Calculated properties

We ran DFT (PBEsol) on MgZn2Te3 [P63mc] and found that its unit cell volume is 355.9 Å³ and its number of atoms in the cell is 12. We ran r2SCAN meta-GGA on orthorhombic Mn₅PdPt₆ [Immm, orthorhombic] and found that its unit cell volume is 355.0 Å³, its number of formula units Z is 2 and its volume per atom is 14.79 Å³. We ran PET-MAD-S 1.6 (machine-learned potential) on tetragonal SnScSbS₄ [I-4m2, tetragonal] and found that its unit cell volume (14 atoms) is 327.0 Å³. When tetragonal NaGdCu₂F₈ [I422, tetragonal] is calculated with r2SCAN meta-GGA, the unit cell volume (Z = 2) is 300.5 Å³. We ran r2SCAN meta-GGA on Zr2ZnN [R-3m] and found that its unit cell volume (hexagonal axes) is 192.9 Å³ and its number of formula units Z is 3. When wulfenite (PbMoO₄) [I4₁/a, tetragonal] is calculated with SCAN, the unit cell volume (Z = 4) is 355.7 Å³ and the volume per atom is 14.82 Å³. When orthorhombic ZnInBr₃ [Pnma, orthorhombic] is calculated with r2SCAN+rVV10, the unit cell volume (Z = 4) is 540.2 Å³. When rhombohedral Y₅BiP₄ [R-3m, rhombohedral] is calculated with r2SCAN meta-GGA, the unit cell volume (hexagonal axes) is 732.0 Å³ and the number of atoms in the cell is 30. When trigonal Cd₂HgF₆ [P-3m1, trigonal] is calculated with rSCAN, the unit cell volume is 121.2 Å³ and the number of formula units Z is 1. We ran B3PW91 on MgHgSe2 [Pmn21] and found that its unit cell volume is 208.2 Å³ and its number of formula units Z is 2. When monoclinic LaYSc₈Ga₂N₁₂ [C2/m, monoclinic] is calculated with PET-OMat-S (machine-learned potential), the unit cell volume is 590.2 Å³ and the number of formula units Z is 2. We ran r2SCAN meta-GGA on Ba3LaIr2O9 [P63/mmc] and found that its unit cell volume is 462.3 Å³ and its number of formula units Z is 2. When monoclinic Zr₄GeSb₇ [Pm, monoclinic] is calculated with r2SCAN meta-GGA, the unit cell volume is 282.1 Å³, the number of atoms in the cell is 12 and the volume per atom is 23.51 Å³. When Mg2CdZnO4 [P3m1] is calculated with DFT (PBEsol), the unit cell volume is 103.9 Å³ and the number of formula units Z is 1. We ran r2SCAN meta-GGA on orthorhombic Cs₂LiLaAs₂ [Ibam, orthorhombic] and found that its unit cell volume (Z = 4) is 875.8 Å³ and its volume per atom is 36.49 Å³. When PdAu4 [I4/m] is calculated with r2SCAN meta-GGA, the unit cell volume is 169.5 Å³, the number of formula units Z is 2 and the volume per atom is 16.95 Å³.